Simulation summary

We ran r²SCAN+rVV10 on 2H-gadolinium(II) iodide and found that its sliding barrier ΔE_slide is 1.18 meV/Å^2.
We ran r²SCAN+rVV10 on ZrTe2 [P-3c1] and found that its sliding barrier ΔE_slide is 0.35 meV/Å^2 and its interlayer sliding barrier (at the harder gap if there are two) is 0.35 meV/Å^2.
When B2S3 [Cm] is calculated with vdW-DF3-opt2, the sliding barrier ΔE_slide is 1.32 meV/Å^2 and the interlayer sliding barrier (at the harder gap if there are two) is 1.32 meV/Å^2.
When GeSb2Se4 [R-3m] is calculated with r²SCAN+D4, the sliding barrier ΔE_slide is 1.90 meV/Å^2 and the interlayer sliding barrier (at the harder gap if there are two) is 1.90 meV/Å^2.
We ran r²SCAN+rVV10 on WTeSe [C2/m] and found that its sliding barrier ΔE_slide is 1.58 meV/Å^2 and its interlayer sliding barrier (at the harder gap if there are two) is 1.58 meV/Å^2.
When Pd2Se3 [Pmmn] is calculated with optB86b-vdW, the sliding barrier ΔE_slide is 3.46 meV/Å^2 and the interlayer sliding barrier (at the harder gap if there are two) is 3.46 meV/Å^2.
When Hf3Se2 [I4/mmm] is calculated with rev-vdW-DF2, the sliding barrier ΔE_slide is 10.82 meV/Å^2 and the interlayer sliding barrier (at the harder gap if there are two) is 10.82 meV/Å^2.
When Ta2Se [P4/ncc] is calculated with r²SCAN+rVV10, the sliding barrier ΔE_slide is 0.91 meV/Å^2 and the interlayer sliding barrier (at the harder gap if there are two) is 0.91 meV/Å^2.